- Ba₂NiTcO₆ (R3̄m, no. 166): r2SCAN+U magnetization 0.26 T
- Mg₂NiAu₈ (Immm, no. 71): r2SCAN ωp 4.79 eV, root mean square (RMS) electron velocity on the Fermi surface 6.41 ×10⁵ m/s, electrical resistivity times electron MFP 14.6 ×10⁻¹⁶ Ω m², ωp,min 4.31 eV, ħω_p (max) 5.41 eV, resistivity–mean free path product along the best axis 11.8 ×10⁻¹⁶ Ω m²
- NbCo2Cu (Fm-3m), +0.75% biaxial strain in the (001) plane: PET-OMAD-S (machine-learned potential) frequency of the lowest Γ-point optical mode (negative values denote imaginary frequencies) 194.1 cm^-1
- CdGaIO6 (P-31c): r2SCAN cell volume per atom 12.1 Å³/atom